| compound | space group | functional | VB split-off energy [eV] | spin-orbit-induced spin splitting in the valence band [meV] | valence-band spin-splitting coefficient α [eV Å] | spin splitting of the conduction band [meV] | conduction-band spin-splitting constant α [eV Å] |
|---|---|---|---|---|---|---|---|
| GaLi₃As₂ | Ibam | r²SCAN with spin–orbit coupling | 0.28 | 0.00 | 0.00 | 0.00 | 0.00 |